Simulation summary

We ran r²SCAN+D4 on beta-zinc oxalate and found that its static k value is 11. When HgB2O3F2 (space group P31m) is calculated with r²SCAN+rVV10, the calculated direct band gap is 2.44 eV. We ran PET-MAD-S 1.6+D3(BJ) (machine-learned potential) on a 2D slab of ordered MoS1.5Se0.5 (space group P2_1/m) (1 layer) and found that its cleavage energy is 0.4 J m⁻². We ran DFT (PBEsol) on YPtSb (space group F-43m) (remark: without LO-TO splitting) and found that its top zone-centre optical mode is 186 cm^-1. We ran Stillinger-Weber (force field) on ordered Cd0.5Hg0.5Se0.5Te0.5 (space group R3m) (-1% uniaxial strain along [0001]) and found that its strain-induced change in total energy is 0.568 meV atom⁻¹ and its uniaxial stress σ (positive in tension) is -0.586 GPa. We ran r2SCAN meta-GGA on TlAgF6 (space group R-3) and found that its crystallographic density D_x is 6.13 g/cm^3, its signed distance to the hull of all other phases (positive above) is 45 meV atom⁻¹ and its cohesion energy is 2.82 eV/atom. We ran r²SCAN+rVV10 on chalcopyrite AgFeSe2 (space group I-42d) and found that its conduction-band density of states effective mass is 1.63 m0, its smallest principal value of the conduction-band effective mass tensor is 1.19 m0, its largest principal value of the conduction-band effective mass tensor is 1.91 m0, its energy separation to the next conduction band at the CBM is 0.18 eV, its hole DOS mass is 1.13 m0 and its m_h* along the lightest direction is 0.68 m0. When Na2U3F12 (space group P3) is calculated with r2SCAN meta-GGA, the crystallographic density D_x is 6.77 g/cm^3, the signed distance to the hull of all other phases (positive above) is -5 meV atom⁻¹, the cohesion energy is 5.52 eV/atom and the Fermi-level density of states is 0.70 per eV per atom. We ran r2SCAN meta-GGA on Ni3CdInS2 (space group R-3m) and found that its volume is 16 Å3/atom. We ran r2SCAN meta-GGA on Rh5Sn7 (space group I4mm) and found that its root-mean-square Fermi speed ⟨v_F²⟩^(1/2) is 4.23 10⁵ m/s. When zinc-blende GaAs (space group F-43m) (+1.2% uniaxial strain along [110]) is calculated with DFT (PBEsol), the minimum optical phonon frequency ω_min at the Γ point (imaginary modes negative) is 263.8 cm^-1, the average lattice thermal conductivity at 300 K is 35.54 W/(m K) and the mean κ_lat of the monoisotopic crystal at T = 300 K is 36.26 W/(m K). In the lab, unstrained GaAs (F-43m) shows a thermal conductivity of 46 W/(m K) (typical value). We ran HSE06@PBE on ZrPtS4 (space group P2/m) (+1.5% biaxial strain in the (100) plane) and found that its calculated energy band gap is 1.3 eV. When ZrCoAl (space group Cmcm) is calculated with DFT (PBE), the volume is 15 Å3/atom. We ran HSE06 hybrid DFT on Cs4CdSb2Cl12 (space group R-3m) and found that its calculated direct band gap is 3.25 eV. When galena (lead(II) sulfide) (space group Fm-3m) (-1.5% biaxial strain in the (001) plane) is calculated with r2SCAN meta-GGA, the crystallographic density D_x is 7.650 g/cm^3, the nearest-neighbor distance averaged over all atoms is 2.943 Å, the minimum first-shell coordination distance d_min of S is 2.943 Å, the longest S bond length in the first coordination shell is 2.999 Å and the strain component in the direction normal to (001) is 0.387 %. Experimentally, unstrained PbS (galena, Fm-3m) has a density of 7.58 g/cm³ (298 K, approximate). We ran DFT (PBEsol) on Mg2ZnTe3 (space group I-4m2) and found that its Debye temperature from elastic constants is 192.3 K.